First-principles data

Co5Ni4Ag3 (space group Cm) by GGA-PBEsol => unit cell volume 289.1 Å³, number of atoms in the cell 24
PdIrHf (space group No. 63) by OFR2 => unit cell volume (12 atoms) 198.9 Å³
Sn<sub>2</sub>CdPbSe<sub>4</sub> (space group No. 47) by N12-SX => unit cell volume 213.1 Å³, number of atoms in the cell 8, volume per atom 26.63 Å³
Hg<sub>3</sub>Ra<sub>5</sub>Sb (space group No. 63) by r²SCAN+D4 => unit cell volume 1529 Å³, number of formula units Z 4
Cd<sub>2</sub>P<sub>3</sub>I (space group No. 15) by r²SCAN+rVV10 => unit cell volume (24 atoms) 571.4 Å³
GeSnSe<sub>2</sub> (space group No. 123) by HSE => unit cell volume 99.09 Å³, number of formula units Z 1
Al<sub>4</sub>CuIr (space group No. 97) by r²SCAN => unit cell volume (Z = 2) 180.0 Å³
PtCo<sub>2</sub> (space group No. 139) by r²SCAN => unit cell volume (6 atoms) 74.66 Å³